Calculated properties

* stannite-type Cu2CoSnSe4: HSE06 computed Eg 1.04 eV
* MgSc2SnO6 (magnesium scandium tin oxide) (R3): HSE06 computed Eg 5.57 eV